Computed values

* HfMnO₆V₂ (space group P1): r2SCAN+U magnetic moment 0.10 μB/atom
* FeMgO₄Rh (space group P4₁22): r2SCAN+U magnetic moment 0.00 μB/atom [measured: FeMgO4Rh (spinel, Fd-3m): saturation moment per atom = 0.109 μB (polycrystal)]
* FeB-type HfSi (space group Pnma): DFT (r2SCAN) magnetic moment 0.00 μB/atom
* Ti10Ga3Sb3 (space group P-62m): DFT (r2SCAN) magnetic moment 0.00 μB/atom
* As₃₂Be₁₆Ge₁₅Zr (space group P4̄): r2SCANh magnetic moment 0.00 μB/atom
* BaGaMgNaSe₄ (space group I4̄): DFT (PBEsol) magnetic moment 0.00 μB/atom
* half-Heusler BiErPt, (001) plane strained biaxially by +1%: WC (remark: doubtful: the run may have ended in a false, metastable or unconverged electronic or spin state) magnetic moment 0.89 μB/atom
* HfN₆Nb₂V₃ (space group P312): hybrid DFT (HSE06) (remark: doubtful) magnetic moment 0.07 μB/atom
* Ba₂F₁₀Ni₃ (space group C2/m): r2SCAN+U magnetic moment 0.00 μB/atom
* RbFeMo2O8 (space group P-3), (10-10) surface, 14.8 Å film: hybrid DFT (HSE06) (remark: not the ground state) magnetic moment 0.42 μB/atom
* Ge₂N₃Ti₄ (space group P6₃/mmc): DFT (r2SCAN) magnetic moment 0.00 μB/atom
* Cr4AgZnTe8 (space group F-43m): hybrid DFT (HSE06) magnetic moment 0.82 μB/atom
* Li₄O₆PbRh (space group C2): DFT (r2SCAN) magnetic moment 0.08 μB/atom
* OSc₂Se₂ (space group C2/m): DFT (r2SCAN) magnetic moment 0.00 μB/atom
* Ti5Nb3 (space group P4/mmm): DFT (PBEsol) magnetic moment 0.00 μB/atom
* Ba₃O₅V (space group P4/ncc): r2SCAN+U (remark: the magnetic order is undecided) magnetic moment 0.00 μB/atom